{"compound": "Ag1 Cl9 Cs3 Sn2", "space_group": "P-3m1", "method": "r2SCAN+rVV10", "free-carrier plasma frequency [eV]": 1.78, "RMS Fermi velocity [×10⁵ m/s]": 3.92, "figure of merit ρ0λ [×10⁻¹⁶ Ω m²]": 65.2, "minimum plasma energy ħω_p [eV]": 1.54, "largest principal plasma frequency [eV]": 2.18, "ρλ along the most favorable axis [×10⁻¹⁶ Ω m²]": 47.0}
{"compound": "sodium acid fluoride (NaHF2)", "space_group": "R-3m", "system": "p-type conduction", "method": "r2SCAN+SOC", "remark": "The holes are so heavy that they may hop rather than move in bands, which the calculation assumes", "maximum S²σ/τ at 300 K [×10¹⁰ W/(m K² s)]": 31, "maximum S²σ/τ at 600 K [×10¹⁰ W/(m K² s)]": 41, "maximum S²σ/τ at 900 K [×10¹⁰ W/(m K² s)]": 40}